DFT results

Within r²SCAN+rVV10, CeNa3Pu2Se6 [C2/m, No. 12] is found to have a volume of 26.7 Å³ per atom.

Within hybrid DFT (HSE06), interstitial H in Ag2W2O7 [P-1] (remark: further charges may be stable) is found to have a transition level above valence band (+1/-1) of 2.32 eV and a transition level below conduction band (+1/-1) of 0.54 eV.

Within r²SCAN+U, F2FeO3W [Cmcm, No. 63] is found to have an electron density of states mass of 4.0 m_e, an effective density of conduction states at 300 K of 2e+20 per cm³, a distance to the next conduction band of its spin of 0.00 eV, a hole density of states mass of 28 m_e, an effective density of valence states at 300 K of 3.7e+21 per cm³ and a distance to the next valence band of its spin of 0.00 eV.

CScSi2Y3 [Immm, No. 71] was studied in DFT (r2SCAN), where its bulk modulus equals 87 GPa.

Within DFT (r2SCAN), PtCuAl4 [P4/mmm] is found to have a resistivity times mean free path along worst axis of 11.4 ×10⁻¹⁶ Ω m².

La5BiTe4 [I4/mmm] was studied in PBEsol + SOC, where its electron phonon coupling lambda equals 0.32, its three lowest branches share of lambda equals 13 %, its superconducting temperature equals 0.00 K, its superconducting temperature anisotropic equals 0.00 K, its Sommerfeld coefficient with phonon enhancement equals 18 mJ/(K² mol of formula units) and its states of both spins at Fermi level equals 0.59 per eV per atom.

Within r²SCAN+rVV10, CuSe2Ta [P63mc, No. 186] is found to have an energy of formation of -0.60 eV per atom.

lithium strontium aluminum fluoride (LiSAF) was studied in revPBE, where its volume equals 13.8 Å³ per atom.